Calculated properties

BiSc3S6 [P21/m], at 600 K | DFT-r2SCAN | κ-weighted median phonon group velocity for transport along the least conductive direction: 1.2 km s⁻¹ | median τ_ph (heat carriers, lowest-κ direction): 2.5 ps
MgAs2O4 [P4_2/mbc, tetragonal], at 300 kelvin | DFT-r2SCAN | κ-weighted median phonon group velocity for transport along the least conductive direction: 2.2 km s⁻¹ | median τ_ph (heat carriers, lowest-κ direction): 17 ps
h-LiMnBO3, at 300 kelvin | r²SCAN+U | κ-weighted median phonon group velocity for transport along the least conductive direction: 3.3 km s⁻¹ | median τ_ph (heat carriers, lowest-κ direction): 16 ps
La2CuP2O [C2/m, monoclinic], at 300 kelvin | DFT-r2SCAN | v_median of heat carriers along the axis of largest κ: 1.9 km s⁻¹ | median τ of heat-carrying phonons along the κ_max direction: 10 ps
anatase HfO2, at 600 kelvin | DFT-r2SCAN | κ-weighted median phonon group velocity for transport along the least conductive direction: 1.8 km s⁻¹ | median τ_ph (heat carriers, lowest-κ direction): 4.6 ps
FeV2O6 [C2/m, monoclinic], at 600 kelvin | r²SCAN+U | v_median of heat carriers along the axis of largest κ: 3.0 km s⁻¹ | median τ of heat-carrying phonons along the κ_max direction: 0.38 ps
Ba2MnScTe5 [Cmc2_1, orthorhombic], at 300 kelvin | r²SCAN+rVV10 | v_median of heat carriers along the axis of largest κ: 1.1 km s⁻¹ | median τ of heat-carrying phonons along the κ_max direction: 10 ps
KZnAs [P6_3/mmc, hexagonal], at 300 kelvin | r²SCAN+rVV10 | v_median of heat carriers along the axis of largest κ: 2.2 km s⁻¹ | median τ of heat-carrying phonons along the κ_max direction: 9.2 ps